formula & space group & experimental value & theory & isochoric heat capacity (50 K) [J/(mol K)] & isochoric heat capacity (100 K) [J/(mol K)] & isochoric heat capacity (200 K) [J/(mol K)] & isochoric heat capacity (298 K) [J/(mol K)] & isochoric heat capacity (600 K) [J/(mol K)] & isochoric heat capacity (1000 K) [J/(mol K)] \\
\hline
MnSe₄Zr & C2/m & - & r2SCAN+rVV10 & 51.0 & 102.6 & 134.4 & 142.2 & 147.6 & 148.8 \\
EuS₃Zr & Pnma & - & r²SCAN & 35.5 & 74.5 & 106.0 & 115.5 & 122.5 & 124.0 \\
CuF₂MoO₃ & P2₁/m & - & r²SCAN & 25.2 & 61.6 & 111.3 & 135.1 & 161.0 & 169.4 \\
CuF₅Sc & C2/c & - & r²SCAN & 27.3 & 70.7 & 123.2 & 146.3 & 166.6 & 171.5 \\
huntite-type B₄Cr₃GdO₁₂ & - & - & r2SCAN+U & 30 & 100 & 224 & 304 & 418 & 464 \\
Al₂Au₂Sr & P4/nmm & - & r²SCAN & 51.0 & 85.5 & 111.0 & 118.0 & 123.0 & 124.0 \\
Fe₂O₇P₂ & P2₁/c & - & r2SCAN+U & 29 & 76 & 143 & 182 & 238 & 260 \\
MgSnTe2 & P3m1 & - & r2SCAN+rVV10 & 50.4 & 76.4 & 92.0 & 96.0 & 98.8 & 99.6 \\
AsIrO₆Zn & P-31c & - & r²SCAN & 23.4 & 62.1 & 126.0 & 164.7 & 206.1 & 217.8 \\
14H-CSi & - & CSi (α, P63mc): heat capacity = 26.8 J/(mol K) (ceramic, sintered, 3.10 g/cm3) & r²SCAN & 0.4 & 4.2 & 16.0 & 26.4 & 41.4 & 46.6 \\
LaNiO₆Te & C2 & - & r2SCAN+U & 27.0 & 67.5 & 131.4 & 168.3 & 207.0 & 217.8 \\
Sc₂Se₃ & Fddd & - & r²SCAN & 35.0 & 80.0 & 110.0 & 117.5 & 123.0 & 124.0 \\